Simulation summary

monoclinic Ba₂SrB₂O₆ in C2/m, monoclinic by r2SCAN+U, at the ground state's structure => estimated depth of the Eu²⁺ 5d level below the conduction band minimum 0.32 eV